Calculated properties

monoclinic Ta3W5N8 in C2/m by MACE-MPA-0 (machine-learned potential) => volume of the unit cell (32 atoms) 331.2 Å³